tetragonal AgYS₂ in P-42₁m, No. 113 | DFT-r2SCAN | unit cell volume 175.3 Å³ | number of formula units Z 2 | volume per atom 21.92 Å³
tetragonal Ga₂TeS in P4/mmm, No. 123 | DFT (LDA) | cell volume V 82.47 Å³ | number of atoms in the cell 4 | volume per atom 20.62 Å³
hexagonal NbVC₂ in P-6m2, No. 187 | r2SCAN+SOC | unit cell volume 47.77 Å³ | number of atoms in the cell 4 | volume per atom 11.94 Å³
monoclinic CuNiCa₂ in P2₁/m, No. 11 | DFT-r2SCAN | cell volume (Z = 2) 179.8 Å³